Computed values

## orthorhombic Ga3AlN2As2 in Cmm2
DFT-PBEsol results
unit-cell volume: 259.3 Å³
number of atoms in the cell: 16
volume per atom: 16.21 Å³